First-principles data

compound & symmetry & theory & result \\
\hline
CdZn2HgSe3Te & No. 8 & DFT-PBEsol & unit cell volume (16 atoms) 427.4 Å³ \\
ZrSiGe2 & No. 160 & DFT (LDA) & unit cell volume (hexagonal axes) 282.8 Å³; number of formula units Z 3 \\
breithauptite (nickel monoantimonide) & - & DFT-PBE & unit cell volume 70.61 Å³; number of atoms in the cell 4; volume per atom 17.65 Å³ \\
Ba2HfNbO6 & No. 225 & DFT-r2SCAN & unit cell volume (40 atoms) 566.8 Å³; volume per atom 14.17 Å³ \\
Ge3Hf3N8 & No. 6 & PET-OMat-S (machine-learned potential) & unit cell volume 206.7 Å³; number of formula units Z 1; volume per atom 14.77 Å³ \\
Sr15GeO16 & No. 160 & DFT-r2SCAN & unit cell volume (hexagonal axes) 1644 Å³; number of atoms in the cell 96 \\
HfPd2Au3 & C2/m & DFT-r2SCAN & unit cell volume 202.0 Å³; number of atoms in the cell 12; volume per atom 16.83 Å³ \\
MgAlIn2 & No. 22 & DFT-HSE06 & unit cell volume (Z = 4) 357.3 Å³; volume per atom 22.33 Å³ \\